Calculated properties

KNdPdO3 (C2/m, monoclinic) / GGA-PBE / cell volume V: 388.1 Å³ / number of formula units Z: 4 / volume per atom: 16.17 Å³
SrPbSe2 (R-3m) / GGA-PBEsol / cell volume V (hexagonal axes): 350.9 Å³ / number of atoms in the cell: 12 / volume per atom: 29.24 Å³